Computed values

HSE06 predicts that tetragonal Ga2SbP (I-42d, No. 122) has a cell volume of 387.7 Å³ and a number of atoms in the cell of 16.
r²SCAN predicts that BaPbSO6 (F-43m) has a cell volume (Z = 4) of 554.7 Å³.
r²SCAN predicts that Zr3CoSi3 (Pnma) has a cell volume (Z = 4) of 458.4 Å³.
PBE predicts that tetragonal Ba2ZrNbO6 (P4/mmm, No. 123) has a cell volume (Z = 1) of 146.3 Å³.
EAM (force field) gives tetragonal Ta3W2Ti (P4/mmm, No. 123) a cell volume of 102.5 Å³ and a number of atoms in the cell of 6.
r²SCAN predicts that triclinic KNa2P3O6N3H3·2H2O (P-1, No. 2) has a cell volume (Z = 2) of 505.4 Å³.
HSE06 predicts that LaNi4In (F-43m) has a cell volume (Z = 4) of 364.4 Å³.
MACE-MPA-0 (machine-learned potential) gives tetragonal HfZr2CN2 (I4mm, No. 107) a cell volume of 146.8 Å³, a number of formula units Z of 2 and a volume per atom of 12.23 Å³.
LAK gives ErPdBi (F-43m) a cell volume (Z = 4) of 310.8 Å³.
PET-OMAD-S (machine-learned potential) predicts that orthorhombic Ag2ZnGeSe4 (Pmn2_1, No. 31) has a cell volume of 386.7 Å³, a number of atoms in the cell of 16 and a volume per atom of 24.17 Å³.
r²SCAN predicts that triclinic Cu3GaO3 (P1, No. 1) has a cell volume (70 atoms) of 769.3 Å³.
r²SCAN+rVV10 gives orthorhombic InGa2N2Sb (Imm2, No. 44) a cell volume (Z = 2) of 203.1 Å³.
PBEsol gives orthorhombic WP2 a cell volume (Z = 4) of 174.2 Å³.
PBEsol predicts that Sc3Pd2Ni (P4/mmm) has a cell volume (Z = 1) of 100.2 Å³ and a volume per atom of 16.70 Å³.
r²SCAN+rVV10 predicts that tetragonal KY2Bi20Cu12O24Se10 (P4mm, No. 99) has a cell volume (Z = 1) of 1243 Å³.
r²SCAN gives orthorhombic AgPdIn2Bi2 (F222, No. 22) a cell volume (24 atoms) of 566.8 Å³.
PET-OMat-S (machine-learned potential) predicts that MoCoGaC (P-3m1) has a cell volume of 96.08 Å³, a number of formula units Z of 2 and a volume per atom of 12.01 Å³.
LDA predicts that orthorhombic ZnSiN2 (Ima2, No. 46) has a cell volume (16 atoms) of 185.7 Å³.
r²SCAN gives orthorhombic Fe7Mn (Pmmm, No. 47) a cell volume (8 atoms) of 97.17 Å³.
PET-OMat-S (machine-learned potential) gives tetragonal NaPrRuH6 (P4/nmm, No. 129) a cell volume of 204.6 Å³, a number of atoms in the cell of 18 and a volume per atom of 11.36 Å³.
r²SCAN gives monoclinic CaCO2(SO4) (C2/c, No. 15) a cell volume (Z = 4) of 488.9 Å³.
MACE-MPA-0 (machine-learned potential) predicts that orthorhombic CaTaNO2 (Pmc2_1, No. 26) has a cell volume of 130.1 Å³ and a number of atoms in the cell of 10.
r²SCAN+D3(BJ)-ATM predicts that hexagonal CaSn3O4 (P-62c, No. 190) has a cell volume (Z = 2) of 270.5 Å³ and a volume per atom of 16.91 Å³.
r²SCAN gives 2H-CuInO2 a cell volume (Z = 2) of 109.4 Å³.
SCAN gives trigonal AgAuCu2Sn4 (P3m1, No. 156) a cell volume (8 atoms) of 162.5 Å³.
PBEsol gives tetragonal V2FeCu5 (P-4m2, No. 115) a cell volume of 93.46 Å³ and a number of atoms in the cell of 8.
r²SCAN gives rhombohedral Sr2CaZn9 (R-3m, No. 166) a cell volume (hexagonal axes) of 707.4 Å³ and a number of atoms in the cell of 36.
LDA predicts that Sc2SbS (R3m) has a cell volume (hexagonal axes) of 245.3 Å³ and a number of formula units Z of 3.
r²SCAN gives rhombohedral Hg2BiBr (R-3m, No. 166) a cell volume (hexagonal axes) of 362.6 Å³ and a number of formula units Z of 3.
HSE06 predicts that trigonal GdTiTaO6 (P312, No. 149) has a cell volume (9 atoms) of 114.3 Å³.
r²SCAN+rVV10 gives trigonal CsTbCdCl6 (P312, No. 149) a cell volume (Z = 1) of 309.3 Å³ and a volume per atom of 34.37 Å³.
GFN1-xTB (tight binding) predicts that triclinic InGaAl4P6 (P1, No. 1) has a cell volume of 267.7 Å³ and a number of formula units Z of 1.